Crystal; Space group; Functional; Result
tetragonal ordered Hf3In0.5Al0.5; P4/mmm, no. 123; r²SCAN; "energy above hull 9 meV/atom; cohesive energy 5.73 eV/atom; states at Fermi level 0.73 per eV per atom; unenhanced Sommerfeld coefficient 6.88 mJ/(mol K²); density 12.08 g/cm³; formation energy with spin-orbit coupling -0.212 eV/atom"
double perovskite Sr2GdIrO6; -; r²SCAN; "energy above hull 0.0 meV/atom; cohesive energy 5.74 eV/atom; states at Fermi level 0.31 per eV per atom; unenhanced Sommerfeld coefficient 7.4 mJ/(mol K²); density 7.38 g/cm³; formation energy with spin-orbit coupling -2.576 eV/atom"
monoclinic Au4In2Bi; C2/c, no. 15; r²SCAN; "energy above hull 60 meV/atom; cohesive energy 3.08 eV/atom; states at Fermi level 0.35 per eV per atom; unenhanced Sommerfeld coefficient 5.81 mJ/(mol K²); density 13.14 g/cm³; formation energy with spin-orbit coupling -0.094 eV/atom"
tetragonal MgGaAl2; P4/mmm, no. 123; r²SCAN; "energy above hull 86 meV/atom; cohesive energy 2.94 eV/atom; states at Fermi level 0.31 per eV per atom; unenhanced Sommerfeld coefficient 2.96 mJ/(mol K²); density 3.57 g/cm³"